With DFT (r2SCAN), we obtain for hexagonal CmHSe in P-6m2, hexagonal an energy above hull of 0.0 meV/atom, a cohesive energy of 4.44 eV/atom, a density of 10.18 g/cm³, a net moment of 0.00 μB per formula unit and a formation energy with spin-orbit coupling of -1.541 eV/atom.
Calculations on the (10-12) surface of TlSc4S3 in P63/mmc with DFT (r2SCAN) yield a surface energy of 1.0 J/m2.